DFT results

Q: What does r2SCAN meta-GGA give for Ag5Zn2Ga2 (space group P-1)?
A: The elastic constant (C45) is -5.0 GPa, the elastic constant (C46) is 6.3 GPa and the elastic constant (C56) is -4.7 GPa.

Q: What does r2SCAN meta-GGA give for EuNi2Si2 (space group I4/mmm)?
A: The elastic constant (C11) is 206 GPa, the elastic constant (C12) is 58.5 GPa, the elastic constant (C13) is 80.5 GPa, the elastic constant (C33) is 169 GPa, the elastic constant (C44) is 81.0 GPa and the elastic constant (C66) is 48.0 GPa.

Task: estimate the r2SCAN meta-GGA result for As2CaMnRh (space group I-4m2).
Answer: elastic constant (C11) 137 GPa, elastic constant (C12) 51.4 GPa, elastic constant (C13) 57.9 GPa, elastic constant (C33) 71.4 GPa, elastic constant (C44) 20.9 GPa and elastic constant (C66) 38.7 GPa

Q: What does r2SCAN meta-GGA give for P4S3Y8 (space group C2/m)?
A: The elastic constant (C46) is 0.6 GPa.

Task: estimate the r2SCAN meta-GGA result for In4MgSc3 (space group I4/mmm).
Answer: elastic constant (C11) 120 GPa, elastic constant (C12) 31.3 GPa, elastic constant (C13) 47.3 GPa, elastic constant (C33) 116 GPa, elastic constant (C44) 48.0 GPa and elastic constant (C66) 47.4 GPa

Q: What does r2SCAN meta-GGA give for HoRhZn (space group Pnma)?
A: The elastic constant (C44) is 52.3 GPa, the elastic constant (C55) is 33.2 GPa and the elastic constant (C66) is 31.7 GPa.

Q: What does r2SCAN meta-GGA give for CaO6PV (space group P21/c)?
A: The elastic constant (C11) is 104 GPa, the elastic constant (C12) is 62.0 GPa, the elastic constant (C13) is 69.4 GPa, the elastic constant (C22) is 189 GPa, the elastic constant (C23) is 64.7 GPa and the elastic constant (C33) is 168 GPa.

Task: estimate the r2SCAN meta-GGA result for Co2NiZr8 (space group C2/m).
Answer: elastic constant (C11) 146 GPa, elastic constant (C12) 94.6 GPa, elastic constant (C13) 81.0 GPa, elastic constant (C22) 155 GPa, elastic constant (C23) 89.3 GPa and elastic constant (C33) 157 GPa

Q: What does r2SCAN+rVV10 give for Ba2AgZn3Sb4 (space group P-4m2)?
A: The elastic constant (C11) is 78.8 GPa, the elastic constant (C12) is 50.3 GPa, the elastic constant (C13) is 34.7 GPa, the elastic constant (C33) is 91.9 GPa, the elastic constant (C44) is 33.0 GPa and the elastic constant (C66) is 7.5 GPa.

Task: estimate the r2SCAN meta-GGA result for SrWNiP2 (space group I-4m2).
Answer: elastic constant (C11) 184 GPa, elastic constant (C12) 71.0 GPa, elastic constant (C13) 54.6 GPa, elastic constant (C33) 108 GPa, elastic constant (C44) 24.6 GPa and elastic constant (C66) 75.6 GPa

Task: estimate the r2SCAN meta-GGA result for IrMg8Sn2 (space group Immm).
Answer: elastic constant (C11) 94.6 GPa, elastic constant (C12) 49.1 GPa, elastic constant (C13) 28.0 GPa, elastic constant (C22) 67.7 GPa, elastic constant (C23) 39.1 GPa and elastic constant (C33) 82.3 GPa

Q: What does r2SCAN+rVV10 give for BiCa2SbZn (space group Cmc21)?
A: The elastic constant (C44) is 16.8 GPa, the elastic constant (C55) is 32.9 GPa and the elastic constant (C66) is 39.3 GPa.

Task: estimate the r2SCAN meta-GGA result for B2FeMn (space group P21/m).
Answer: elastic constant (C11) 460 GPa, elastic constant (C12) 100 GPa, elastic constant (C13) 115 GPa, elastic constant (C22) 520 GPa, elastic constant (C23) 158 GPa and elastic constant (C33) 401 GPa

Q: What does r2SCAN meta-GGA give for Ir2RhSc4 (space group R-3m)?
A: The elastic constant (C11) is 196 GPa, the elastic constant (C12) is 98.7 GPa, the elastic constant (C13) is 106 GPa, the elastic constant (C33) is 174 GPa, the elastic constant (C44) is 62.3 GPa and the elastic constant (C14) is 17.5 GPa.

Q: What does r2SCAN+rVV10 give for BaAg2GeSeS3 (space group P1)?
A: The elastic constant (C11) is 69.3 GPa, the elastic constant (C12) is 36.1 GPa, the elastic constant (C13) is 34.8 GPa, the elastic constant (C22) is 65.4 GPa, the elastic constant (C23) is 36.0 GPa and the elastic constant (C33) is 89.5 GPa.

Task: estimate the r2SCAN meta-GGA result for InLa3NiRh2Sn2 (space group Amm2).
Answer: elastic constant (C11) 149 GPa, elastic constant (C12) 71.3 GPa, elastic constant (C13) 71.1 GPa, elastic constant (C22) 127 GPa, elastic constant (C23) 69.5 GPa and elastic constant (C33) 128 GPa

Q: What does r2SCAN+U give for FeMg30NiO32 (space group P4/mmm)?
A: The elastic constant (C11) is 311 GPa, the elastic constant (C12) is 95.5 GPa, the elastic constant (C13) is 96.7 GPa, the elastic constant (C33) is 316 GPa, the elastic constant (C44) is 149 GPa and the elastic constant (C66) is 148 GPa.

Task: estimate the r2SCAN meta-GGA result for Au6Mg8Sc (space group R-3).
Answer: elastic constant (C11) 112 GPa, elastic constant (C12) 61.9 GPa, elastic constant (C13) 51.9 GPa, elastic constant (C33) 126 GPa, elastic constant (C44) 36.7 GPa and elastic constant (C14) 0.1 GPa

Task: estimate the r2SCAN meta-GGA result for LaPdRh (space group Imma).
Answer: elastic constant (C11) 170 GPa, elastic constant (C12) 94.1 GPa, elastic constant (C13) 124 GPa, elastic constant (C22) 196 GPa, elastic constant (C23) 107 GPa and elastic constant (C33) 159 GPa

Q: What does r2SCAN+U give for Ca2CoO6W (space group C2/m)?
A: The elastic constant (C46) is -0.5 GPa.

Task: estimate the r2SCAN meta-GGA result for P2Th (space group Pnma).
Answer: elastic constant (C44) 51.1 GPa, elastic constant (C55) 69.5 GPa and elastic constant (C66) 81.9 GPa

Q: What does r2SCAN meta-GGA give for Au4HfPd2 (space group C2/m)?
A: The elastic constant (C11) is 210 GPa, the elastic constant (C12) is 152 GPa, the elastic constant (C13) is 123 GPa, the elastic constant (C22) is 216 GPa, the elastic constant (C23) is 152 GPa and the elastic constant (C33) is 226 GPa.

Task: estimate the r2SCAN meta-GGA result for Ni2Pt3Ta3 (space group Immm).
Answer: elastic constant (C11) 348 GPa, elastic constant (C12) 206 GPa, elastic constant (C13) 225 GPa, elastic constant (C22) 396 GPa, elastic constant (C23) 218 GPa and elastic constant (C33) 291 GPa

Task: estimate the r2SCAN meta-GGA result for B4CoW3 (space group Pmm2).
Answer: elastic constant (C11) 593 GPa, elastic constant (C12) 202 GPa, elastic constant (C13) 234 GPa, elastic constant (C22) 569 GPa, elastic constant (C23) 245 GPa and elastic constant (C33) 551 GPa